| Crystal | Symmetry | Method | Heat capacity at constant volume (50 K) [J/(mol K)] | Heat capacity at constant volume (100 K) [J/(mol K)] | Heat capacity at constant volume (200 K) [J/(mol K)] | Heat capacity at constant volume (298 K) [J/(mol K)] | Heat capacity at constant volume (600 K) [J/(mol K)] | Heat capacity at constant volume (1000 K) [J/(mol K)] |
|---|---|---|---|---|---|---|---|---|
| 8H perovskite NaBa4Ru3O12 | - | DFT-r2SCAN | 94 | 204 | 338 | 404 | 470 | 488 |
| triclinic BaSi7P10 | P1 | DFT-r2SCAN | 63 | 164 | 302 | 367 | 425 | 441 |
| garnet-type Ca3Sc2Ge3O12 | - | DFT-r2SCAN | 36 | 138 | 292 | 372 | 458 | 484 |
| CaZn5 | P6/mmm | DFT-r2SCAN | 54.6 | 107.4 | 136.8 | 143.4 | 148.2 | 148.8 |
| trigonal SbB2O4F | P32 | DFT-r2SCAN | 18.4 | 45.6 | 85.6 | 117.6 | 167.2 | 186.4 |
| trigonal SrMg5Bi4 | P-3m1 | r²SCAN+rVV10 | 108 | 181 | 227 | 239 | 247 | 248 |
| monoclinic MnTi(PO4)2 | P21/m | r²SCAN+U | 24 | 74 | 149 | 194 | 259 | 283 |
| orthorhombic Tm(OH)2Cl | Pnma | r²SCAN+rVV10 | 17.4 | 43.2 | 78.0 | 97.8 | 121.2 | 130.8 |
| tetragonal Cd2GeSiAs4 | I-4 | r²SCAN+rVV10 | 64.8 | 121.6 | 169.6 | 184.8 | 195.2 | 198.4 |
| tetragonal Ba4CaF10 | I4/m | DFT-r2SCAN | 84 | 210 | 315 | 345 | 366 | 372 |
| Rb2CuCr4O14·2H2O | P-1 | DFT-r2SCAN | 135 | 240 | 370 | 448 | 564 | 613 |
| SrAl2(PO4)2F2 | P212121 | DFT-r2SCAN | 27 | 82 | 180 | 242 | 324 | 354 |
| pyrochlore-type Pd2In2O7 | - | DFT-r2SCAN | 26 | 76 | 156 | 202 | 252 | 266 |
| cubic Ag3CrSe4 | P-43m | r²SCAN+rVV10 | 86.4 | 144.0 | 180.8 | 190.4 | 197.6 | 198.4 |
| orthorhombic PdSnS | Pca21 | DFT-r2SCAN | 18.9 | 43.8 | 63.9 | 69.3 | 73.5 | 74.4 |
| triclinic Na2Co(SeO4)2·2H2O | P-1 | r²SCAN+U | 61 | 144 | 247 | 306 | 388 | 424 |
| YPaSe4 | C2/m | r²SCAN+rVV10 | 57.6 | 108.6 | 137.4 | 144.0 | 148.2 | 149.4 |
| pyrochlore Tm2Sn2O7 | - | DFT-r2SCAN | 38 | 94 | 170 | 212 | 255 | 267 |
| tetragonal InAsS4 | I-4 | r²SCAN+rVV10 | 44.4 | 79.8 | 118.8 | 133.2 | 145.2 | 148.2 |
| monoclinic BiCrSe3 | P21/m | r²SCAN+rVV10 | 46.0 | 88.0 | 113.0 | 119.0 | 123.5 | 124.0 |
| hexagonal SrBi2O6 | P63/mcm | DFT-r2SCAN | 41.4 | 86.4 | 146.7 | 179.1 | 211.5 | 219.6 |
| tetragonal Ba2ScHO3 | I4mm | DFT-r2SCAN | 34.3 | 71.4 | 115.5 | 138.6 | 163.1 | 170.1 |
| rhombohedral Rb2Ti(IO3)6 | R-3 | DFT-r2SCAN | 148 | 286 | 443 | 526 | 624 | 653 |
| BaMg5Si3 | Cmcm | DFT-r2SCAN | 48.6 | 118.8 | 184.5 | 204.3 | 219.6 | 222.3 |